- C$_{24}$H$_{15}$NF$_6$O$_8$S$_8$ [P$\bar{1}$]: DFT-LDA cell volume V (Z = 1) 603.4 Å³
- CsRbZrCl$_6$ [F$\bar{4}$3m]: PET-OMat-S (machine-learned potential) conventional cell volume (36 atoms) 1195 Å³
- Cs$_4$InSbCl$_{12}$ [P4/mmm]: r2SCAN+rVV10 conventional cell volume 543.4 Å³, number of atoms in the cell 18
- BiGaTiS5 [P-1]: r2SCAN+rVV10 unit-cell volume (Z = 2) 368.5 Å³
- Ti2PdNiZn2In2 [P-4m2]: MACE-MPA-0 (machine-learned potential) cell volume (Z = 1) 127.7 Å³
- CdHgSTe [P3m1]: PET-OMat-S (machine-learned potential) cell volume 126.2 Å³, number of formula units Z 1
- Ru2SiB2 [Cmmm]: r2SCAN meta-GGA cell volume 102.4 Å³, number of formula units Z 2
- BaNiTiO$_4$ [P1]: r2SCAN+U cell volume V (70 atoms) 844.9 Å³
- NaAg2 [Fd-3m]: DFT (PBE) volume of the unit cell 523.5 Å³, number of formula units Z 8, volume per atom 21.81 Å³
- LaPd$_3$B [Pm$\bar{3}$m]: MACE-MPA-0 (machine-learned potential) unit-cell volume (5 atoms) 85.50 Å³
- Au$_6$TeS$_2$ [P4$_2$/nnm]: HSEsol unit cell volume (Z = 2) 485.3 Å³
- Li$_3$Pt [Fm$\bar{3}$m]: DFT (PBE) conventional cell volume (16 atoms) 223.4 Å³
- Mn$_2$Mo$_2$Cr$_3$Ru [Pmmm]: DFT (PBEsol) (remark: doubtful) unit cell volume 101.6 Å³, number of atoms in the cell 8
- MnPtBe [P4/nmm]: r2SCAN meta-GGA cell volume V (Z = 2) 82.56 Å³
- Li4Pa3S8 [C2]: r2SCAN meta-GGA conventional cell volume 722.7 Å³, number of formula units Z 2
- In4PAsSb2 [I-4]: WC unit cell volume (16 atoms) 484.7 Å³, volume per atom 30.29 Å³